Q: What does DFT (r2SCAN) give for Al3Ni2CoHf3 (P-62m, hexagonal)?
A: The volume is 15.4 Å^3/atom.

Task: estimate the r2SCAN+U result for Hg2CoMoO6 (P-1).
Answer: volume 15.7 Å^3/atom

Q: What does DFT (r2SCAN) give for MgSrGe (P-62m, hexagonal)?
A: The average Bader volume of Sr is 20.3 Å^3, the average Bader volume of Mg is 9.8 Å^3 and the average Bader volume of Ge is 47.5 Å^3.

Task: estimate the DFT (r2SCAN) result for Th5SiS4 (010) (Immm, orthorhombic).
Answer: workfunction 2.53 eV